Calculations on ZrPd$_2$Si$_2$ in #36 with r2SCAN yield a 11 component of the elastic stiffness tensor in Voigt notation of 235 GPa, a 12 component of the elastic stiffness tensor in Voigt notation of 134 GPa, a 13 component of the elastic stiffness tensor in Voigt notation of 128 GPa, a 22 component of the elastic stiffness tensor in Voigt notation of 248 GPa, a 23 component of the elastic stiffness tensor in Voigt notation of 136 GPa and a 33 component of the elastic stiffness tensor in Voigt notation of 263 GPa. Calculations on Y6ZnTe3S2 in C2/m with r2SCAN+rVV10 yield a 11 component of the elastic stiffness tensor in Voigt notation of 125 GPa, a 12 component of the elastic stiffness tensor in Voigt notation of 35.6 GPa, a 13 component of the elastic stiffness tensor in Voigt notation of 51.5 GPa, a 22 component of the elastic stiffness tensor in Voigt notation of 124 GPa, a 23 component of the elastic stiffness tensor in Voigt notation of 50.8 GPa and a 33 component of the elastic stiffness tensor in Voigt notation of 116 GPa. Calculations on Ca$_2$V$_3$O$_8$ in #12 with r2SCAN+U yield a 44 component of the elastic stiffness tensor in Voigt notation of 79.1 GPa, a 55 component of the elastic stiffness tensor in Voigt notation of 68.9 GPa, a 66 component of the elastic stiffness tensor in Voigt notation of 35.5 GPa, a 15 component of the elastic stiffness tensor in Voigt notation of 5.0 GPa, a 25 component of the elastic stiffness tensor in Voigt notation of 0.8 GPa and a 35 component of the elastic stiffness tensor in Voigt notation of -16.8 GPa. With r2SCAN, we obtain for Ti$_5$Zn$_4$Al in #123 a 11 component of the elastic stiffness tensor in Voigt notation of 210 GPa, a 12 component of the elastic stiffness tensor in Voigt notation of 46.9 GPa, a 13 component of the elastic stiffness tensor in Voigt notation of 91.0 GPa, a 33 component of the elastic stiffness tensor in Voigt notation of 170 GPa, a 44 component of the elastic stiffness tensor in Voigt notation of 112 GPa and a 66 component of the elastic stiffness tensor in Voigt notation of 44.6 GPa. Calculations on C$_{18}$H$_{20}$N$_2$NiO$_4$ in #2 with r2SCAN+rVV10 yield a 44 component of the elastic stiffness tensor in Voigt notation of 6.7 GPa, a 55 component of the elastic stiffness tensor in Voigt notation of 3.6 GPa, a 66 component of the elastic stiffness tensor in Voigt notation of 9.8 GPa, a 14 component of the elastic stiffness tensor in Voigt notation of 1.3 GPa, a 15 component of the elastic stiffness tensor in Voigt notation of -0.2 GPa and a 16 component of the elastic stiffness tensor in Voigt notation of -7.2 GPa. With r2SCAN+U, we obtain for Co$_3$(P$_2$O$_7$)$_2$ in #14 a 44 component of the elastic stiffness tensor in Voigt notation of 62.5 GPa, a 55 component of the elastic stiffness tensor in Voigt notation of 50.4 GPa, a 66 component of the elastic stiffness tensor in Voigt notation of 52.9 GPa, a 15 component of the elastic stiffness tensor in Voigt notation of 12.1 GPa, a 25 component of the elastic stiffness tensor in Voigt notation of -2.7 GPa and a 35 component of the elastic stiffness tensor in Voigt notation of 15.3 GPa. Calculations on Y$_7$Co$_6$Sn$_{23}$ in #164 with r2SCAN yield a 11 component of the elastic stiffness tensor in Voigt notation of 148 GPa, a 12 component of the elastic stiffness tensor in Voigt notation of 40.9 GPa, a 13 component of the elastic stiffness tensor in Voigt notation of 52.9 GPa, a 33 component of the elastic stiffness tensor in Voigt notation of 159 GPa, a 44 component of the elastic stiffness tensor in Voigt notation of 55.2 GPa and a 14 component of the elastic stiffness tensor in Voigt notation of 1.5 GPa. With r2SCAN+rVV10, we obtain for C$_{11}$H$_{12}$OS$_2$ in #2 a 44 component of the elastic stiffness tensor in Voigt notation of 5.4 GPa, a 55 component of the elastic stiffness tensor in Voigt notation of 8.8 GPa, a 66 component of the elastic stiffness tensor in Voigt notation of 8.7 GPa, a 14 component of the elastic stiffness tensor in Voigt notation of -4.6 GPa, a 15 component of the elastic stiffness tensor in Voigt notation of -5.5 GPa and a 16 component of the elastic stiffness tensor in Voigt notation of 5.7 GPa. With r2SCAN, we obtain for thortveitite-type Ca2As2O7 in C2/m a 44 component of the elastic stiffness tensor in Voigt notation of 54.8 GPa, a 55 component of the elastic stiffness tensor in Voigt notation of 54.3 GPa, a 66 component of the elastic stiffness tensor in Voigt notation of 37.0 GPa, a 15 component of the elastic stiffness tensor in Voigt notation of -14.0 GPa, a 25 component of the elastic stiffness tensor in Voigt notation of 25.1 GPa and a 35 component of the elastic stiffness tensor in Voigt notation of 9.2 GPa. With r2SCAN, we obtain for LaAgC in #12 a 46 component of the elastic stiffness tensor in Voigt notation of 9.8 GPa. Calculations on YO(NO$_3$) (yttrium oxide nitrate) in #54 with r2SCAN+rVV10 yield a 11 component of the elastic stiffness tensor in Voigt notation of 180 GPa, a 12 component of the elastic stiffness tensor in Voigt notation of 37.0 GPa, a 13 component of the elastic stiffness tensor in Voigt notation of 44.9 GPa, a 22 component of the elastic stiffness tensor in Voigt notation of 66.8 GPa, a 23 component of the elastic stiffness tensor in Voigt notation of 35.1 GPa and a 33 component of the elastic stiffness tensor in Voigt notation of 178 GPa. With r2SCAN+U, we obtain for CrTiWO$_6$ in #102 a 11 component of the elastic stiffness tensor in Voigt notation of 317 GPa, a 12 component of the elastic stiffness tensor in Voigt notation of 212 GPa, a 13 component of the elastic stiffness tensor in Voigt notation of 174 GPa, a 33 component of the elastic stiffness tensor in Voigt notation of 433 GPa, a 44 component of the elastic stiffness tensor in Voigt notation of 128 GPa and a 66 component of the elastic stiffness tensor in Voigt notation of 230 GPa. Calculations on C8H26Br6O4S4Te in P-1 with r2SCAN+rVV10 yield a 24 component of the elastic stiffness tensor in Voigt notation of -1.8 GPa, a 25 component of the elastic stiffness tensor in Voigt notation of -0.6 GPa, a 26 component of the elastic stiffness tensor in Voigt notation of 1.5 GPa, a 34 component of the elastic stiffness tensor in Voigt notation of 1.5 GPa, a 35 component of the elastic stiffness tensor in Voigt notation of -0.2 GPa and a 36 component of the elastic stiffness tensor in Voigt notation of 1.6 GPa. Calculations on phenakite-type lithium zinc orthophosphate with r2SCAN yield a 11 component of the elastic stiffness tensor in Voigt notation of 127 GPa, a 12 component of the elastic stiffness tensor in Voigt notation of 73.0 GPa, a 13 component of the elastic stiffness tensor in Voigt notation of 51.7 GPa, a 33 component of the elastic stiffness tensor in Voigt notation of 177 GPa, a 44 component of the elastic stiffness tensor in Voigt notation of 28.2 GPa and a 14 component of the elastic stiffness tensor in Voigt notation of 2.1 GPa. With r2SCAN+U, we obtain for Ca2BiFeO6 in C2/m a 44 component of the elastic stiffness tensor in Voigt notation of 70.1 GPa, a 55 component of the elastic stiffness tensor in Voigt notation of 77.6 GPa, a 66 component of the elastic stiffness tensor in Voigt notation of 45.0 GPa, a 15 component of the elastic stiffness tensor in Voigt notation of -6.3 GPa, a 25 component of the elastic stiffness tensor in Voigt notation of -8.7 GPa and a 35 component of the elastic stiffness tensor in Voigt notation of -22.4 GPa. With r2SCAN, we obtain for Pd$_2$Cu$_2$Au$_5$ in #2 a 44 component of the elastic stiffness tensor in Voigt notation of 33.4 GPa, a 55 component of the elastic stiffness tensor in Voigt notation of 32.8 GPa, a 66 component of the elastic stiffness tensor in Voigt notation of 41.0 GPa, a 14 component of the elastic stiffness tensor in Voigt notation of 2.5 GPa, a 15 component of the elastic stiffness tensor in Voigt notation of -15.8 GPa and a 16 component of the elastic stiffness tensor in Voigt notation of 0.4 GPa.